Task: estimate the DFT-PBEsol result for NiAgPd2In2 (space group P3m1).
Answer: cell volume V 95.33 Å³ and number of formula units Z 1

Q: What does r2SCAN+U give for Rh2W3O12 (space group Pbcn)?
A: The unit cell volume is 1117 Å³ and the number of atoms in the cell is 68.

Q: What does DFT-PBE give for Cs3NbSe4 (space group I-43m)?
A: The cell volume (Z = 2) is 685.9 Å³.

Task: estimate the SevenNet-l3i5 (machine-learned potential) result for NaAcPb2SeS3 (space group Imm2).
Answer: unit cell volume (Z = 2) 445.1 Å³

Q: What does DFT-r2SCAN give for Ti4Ni2P3 (space group Amm2)?
A: The volume of the unit cell (Z = 2) is 235.4 Å³ and the volume per atom is 13.08 Å³.

Q: What does DFT-r2SCAN give for Ag4Cu5 (space group C2/m)?
A: The volume of the conventional unit cell is 254.2 Å³, the number of formula units Z is 2 and the volume per atom is 14.12 Å³.

Task: estimate the PET-MAD-S 1.6 (machine-learned potential) result for MoSe3 (space group Imma).
Answer: volume of the unit cell (Z = 4) 369.5 Å³

Q: What does r2SCAN+rVV10 give for Nb5S8 (space group P312)?
A: The volume of the unit cell is 721.1 Å³ and the number of atoms in the cell is 39.